## silver thioarsenate [Pmn21]
r2SCAN meta-GGA results
elastic modulus c11: 62.6 GPa
elastic modulus c12: 44.5 GPa
elastic modulus c13: 26.8 GPa
elastic modulus c22: 75.6 GPa
elastic modulus c23: 46.2 GPa
elastic modulus c33: 63.3 GPa